LuMg(100)/FeAl$_{3}$Si$_{2}$(001); r²SCAN+rVV10; ideal work of separation: 3.15 J m⁻²; d$_{min}$ (film–substrate): 2.64 angstrom; contact potential difference Φ(LuMg) − Φ(FeAl$_{3}$Si$_{2}$): -1.12 eV
Mo(110)/NbC(001) (rock salt type); r²SCAN+rVV10; ideal work of separation: 3.74 J m⁻²; interfacial work of adhesion (bounded above by 2γ of the metal): 3.74 J m⁻²; θ$_{c}$: 83.8 °; interfacial distance: 1.50 angstrom